| Crystal | Space group | Functional | Result |
|---|---|---|---|
| Mg2PbSiAs4 | I-4 | SevenNet-l3i5 (machine-learned potential) | volume of the conventional unit cell 433.5 Å³; number of formula units Z 2 |
| Pt4InGa3Ge4 | P-43m | GGA-PBEsol | unit cell volume 218.0 Å³; number of formula units Z 1 |
| Fe3CoPdNi | Amm2 | EAM (force field) | cell volume V (12 atoms) 145.5 Å³ |
| ZnFe5O9 | P21/c | r2SCAN+U | volume of the unit cell (60 atoms) 607.2 Å³; volume per atom 10.12 Å³ |
| TiGe2O6 | C2/c | rigid-ion Morse (force field) | volume of the conventional unit cell (Z = 4) 465.8 Å³ |
| CsRbPt3S4 | Cmmm | r²SCAN | volume of the conventional unit cell (36 atoms) 954.1 Å³; volume per atom 26.50 Å³ |
| PbSi3Ge4 | P3m1 | PET-OMat-S (machine-learned potential) | unit cell volume 195.2 Å³; number of atoms in the cell 8 |
| Ni4GaAl3 | R3 | r²SCAN | volume of the unit cell (hexagonal axes, 24 atoms) 288.7 Å³; volume per atom 12.03 Å³ |
| MoRuGe | P-6m2 | SCAN | volume of the conventional unit cell 42.96 Å³; number of atoms in the cell 3; volume per atom 14.32 Å³ |
| HfTaSi2 | P4/mmm | OFR2 | volume of the unit cell 63.75 Å³; number of atoms in the cell 4 |
| CuGeF6 | R-3 | r²SCAN | cell volume (hexagonal axes, Z = 3) 278.7 Å³ |
| Mg2Au2Ga | P-3m1 | r²SCAN | unit cell volume (5 atoms) 95.55 Å³ |